Calculations on Cd4SnTe5 [I4/mmm] with HISS yield a unit cell volume of 569.7 Å³ and a number of atoms in the cell of 20.
With MACE-MPA-0 (machine-learned potential), we obtain for AsGa₆P₅ [P3m1] a unit cell volume (Z = 1) of 255.8 Å³.
With DFT-HSE06, we obtain for SnGe7C4 [P3m1] a unit cell volume (12 atoms) of 190.2 Å³.
Calculations on CuN₃W₂ [P6₃/mmc] with DFT-r2SCAN yield a unit cell volume of 129.1 Å³, a number of formula units Z of 2 and a volume per atom of 10.76 Å³.
Calculations on Co₆FeMn [P4/mmm] with MEAM (force field) yield a unit cell volume (Z = 1) of 89.96 Å³.
With rigid-ion Morse (force field), we obtain for MgO₆Si₂Zn [R3] a unit cell volume (hexagonal axes) of 274.9 Å³ and a number of formula units Z of 3.
With DFT-r2SCAN, we obtain for In2BiP [P-4m2] a unit cell volume of 126.5 Å³ and a number of formula units Z of 1.
Calculations on Ru₅TaTi₄ [P4/mmm] with DFT-r2SCAN yield a unit cell volume (10 atoms) of 146.7 Å³.